Computed values

Ca₂AgAu₂ (P4/mbm, no. 127) by r²SCAN → V/N 23.6 A^3/atom
Y₃Pt₃InSn₂ (Amm2, no. 38) by r²SCAN → V/N 21.6 A^3/atom